Simulation summary

According to r2SCAN meta-GGA, Sc₃Fe₂Zn [No. 123] has a 3d-projected electron count per Sc site in the occupied bands of 2.0, an E_F-referenced center of mass of the occupied Sc 3d partial DOS of -1.59 eV, a 3d-projected electron count per Fe site in the occupied bands of 6.8, an E_F-referenced center of mass of the occupied Fe 3d partial DOS of -2.36 eV, a 3d-projected electron count per Zn site in the occupied bands of 9.9 and an E_F-referenced center of mass of the occupied Zn 3d partial DOS of -7.13 eV.

At the r2SCAN+rVV10 level, the (112̄) Mg₃Bi₂Te surface [No. 12] (remark: perhaps lowered by a distortion) shows a specific surface energy of 0.4 J/m^2.

According to r2SCAN meta-GGA, Y₅Rh₄In [No. 123] has an Y 4d PDOS at E_F (states/eV/Y atom) of 0.33, a Rh 4d PDOS at E_F (states/eV/Rh atom) of 0.41, an In 5s PDOS at E_F (states/eV/In atom) of 0.036 and an In 5p PDOS at E_F (states/eV/In atom) of 0.42.

At the r2SCAN+rVV10 level, tetragonal BiOI shows an energy above the convex hull of 0.0 meV/atom, a cohesive energy (E_coh) of 3.38 eV/atom, a density of 7.94 g/cc and a formation enthalpy with spin-orbit coupling of -0.942 eV/atom. In experiments on it, the density is 7.92 g/cm³ (tetragonal, 298 K).

According to r2SCAN+U, CaMnSnO₄ [No. 74] has an energy offset ΔE to the next same-spin valence band of 0.00 eV.

At the r2SCAN meta-GGA level, La2NiGa10 [I4/mmm] shows an imaginary dielectric function ε_2 (interband only) at 3 eV of 20 and an imaginary dielectric function ε_2 (interband only) at 5 eV of 7.4.

According to r2SCAN meta-GGA, KRb₂SnPbCl₈ [No. 2] (remark: doubtful: the average over energy may be far from the value at the Fermi level itself, and can even change the other way) has a near-Fermi-level density of states (DOS, window half-width ≈ 0.4 eV) of 0.214 states/eV per atom.

At the r2SCAN meta-GGA level, Au₃Sb₂ [No. 72] shows an imaginary dielectric function ε_2 (interband only) at 0.5 eV of 91, an imaginary dielectric function ε_2 (interband only) at 0.75 eV of 57, an imaginary dielectric function ε_2 (interband only) at 1 eV of 48, an imaginary dielectric function ε_2 (interband only) at 1.25 eV of 31, an imaginary dielectric function ε_2 (interband only) at 1.5 eV of 26 and an imaginary dielectric function ε_2 (interband only) at 2 eV of 21.

At the HSE06 hybrid DFT level, Nb substituting for Sn in 2H-SnS₂ [No. 164] shows an E_ZPL (hole capture, initial charge 0) of 1.28 eV, a Franck–Condon relaxation energy on hole trapping by the 0 charge state of 0.37 eV, an average phonon energy for hole capture in charge state 0 of 26 meV, a S (Huang–Rhys, lower bound) for h⁺ capture at q = 0 of 14.2, a classical energy barrier for hole capture by multiphonon emission at charge 0 of 0.57 eV and an emission peak energy for radiative hole capture in charge state 0 of 0.92 eV.

At the rVV10 level, TaCl₃ [No. 12] shows a formation enthalpy of -1.4 eV/atom. Experimentally, TaCl3 (phase not stated) has a formation enthalpy of -581.6 kJ/mol (298 K).

At the EAM (force field) level, Ta₄Mo [No. 166] shows a lowest Γ-point phonon frequency excluding acoustic modes (imaginary reported as negative) of 112.2 cm-1.

At the r2SCAN+rVV10 level, ordered Mg₀.₅Zn₀.₅Te [No. 160] shows a density of 4.67 g/cc, an energy relative to competing phases of 19 meV/atom and a cohesive energy (E_coh) of 2.89 eV/atom.

At the r2SCAN meta-GGA level, LuPdIn [No. 189] shows a reflection dip wavelength λ_dip of 550 nm and a reflectivity at the dip of 49 %.

According to r2SCAN meta-GGA, Si₃Ni₂ [No. 71] (on the lattice of Al3Ni2) has a lowest Γ-point phonon frequency excluding acoustic modes (imaginary reported as negative) of 63.60 cm-1.

At the DFT (PBE) level, W5Si3-type Cr₅Si₃ shows a lattice parameter a of 9.072 Å and a c-axis length of 4.581 Å. Experiment gives it a = 9.188, c = 4.65 Å (T1 tetragonal).

According to r2SCAN meta-GGA, CaAg₂Se₂ [No. 164] has an electron effective mass m* of 0.14 mₑ.